compound, symmetry, case, functional, result
RbPbTaS4, P21/m, -, r²SCAN+rVV10, hole effective mass at 10° from the normal to the bc plane 1.0 m0; hole effective mass along b 1.1 m0; hole band mass in a direction inclined at 10° to [001] 2.4 m0
Pt2PdNi4, R3m, -, r²SCAN+rVV10, average DOS within approximately ±0.2 eV of the Fermi level 0.746 states/eV per atom; spin polarization near the Fermi level -56.45 %; highest spin magnetic moment among all atomic sites 1.085 μ_B
rock-salt HfN, Fm-3m, spin-orbit: if heavy, "Eliashberg theory (on r²SCAN's linear response, with PBEsol's spin-orbit correction)", "coherence length ξ of the defect-free superconductor from r2SCAN, with any correction for spin-orbit interaction 55 nm; superconducting gap variation across the Fermi surface (r2SCAN, SOC-corrected where applicable) 49 %; electron–phonon coupling constant times mean square phonon energy (r2SCAN, including any spin–orbit correction) 1195 meV²"
Ru3Al2Si3, P-1, -, r²SCAN, computed direct band gap 0.19 eV
Co14NiIr, P4/mmm, -, r²SCAN, D(EF) with spin-orbit interaction 0.76 per eV per atom; cohesive energy Ec including the spin-orbit interaction 4.72 eV per atom
tin(110) on zinc monoarsenide (001), -, -, r²SCAN+rVV10, shortest interatomic distance across the interface 2.61 Å; interface dipole -0.02 eV
BaSrCa2Sb2O, I4mm, -, r²SCAN+rVV10 shifted to the HSE06 gap, index of refraction at 589 nm for light polarized perpendicular to the c-axis 3.12; c-axis refractive index at 589 nm 3.13
AcNpO4(OH)2, P-1, -, r²SCAN, density-of-states mass of conduction electrons 44 m0; conduction-band effective DOS at 300 K 7.3e+21 per cm³; energy difference between the first and second conduction bands 0.55 eV; effective mass (holes) 3.3 m0; hole DOS mass mdh 3.9 m0; effective density of states in the valence band at 300 K 1.9e+20 per cm³